{"formula": "CaMn2O4", "sg": "Pbcm", "xc": "rVV10", "unit cell volume (Z = 4) [Å³]": 313.6}